First-principles data

Q: What does r2SCAN give for orthorhombic K2NaLiO2 in Ibam?
A: The calculated minimum direct energy gap is 3.53 eV.

Task: estimate the HSE06 result for MgNiO2 in R-3m.
Answer: calculated minimum direct energy gap 5.25 eV